rhombohedral Sc4Fe2PdHg [R-3m, #166] (double counting: fixed, kelvin: 600) was studied in PBEsol+DMFT at 600 K with a fixed double counting, where its smaller of the magnetic-ion shares of the valence and conduction band edge states in DMFT, taken as 0 when no gap exists or a wide band sets it equals 0.0 %.

trigonal Co2RhO6 [P-31m, #162] was studied in r2SCAN, where its ρ_calc equals 5.47 g/cm³, its decomposition energy ΔE_d (compound minus competing phases) equals 168 meV atom⁻¹, its cohesive energy (E_coh) equals 4.44 eV atom⁻¹ and its D(E_F) equals 0.44 per eV per atom.

PbInSeI [P63mc] was studied in r2SCAN, where its magnetic moment equals 0.00 μB/atom.

The neutral point defect Se_{As} (3-fold site) in monoclinic As2Se3 [C2/m, #12] (30-atom supercell) was studied in PBE+D3, where its calculated energy separation between the highest filled and lowest empty states equals 0.000 eV.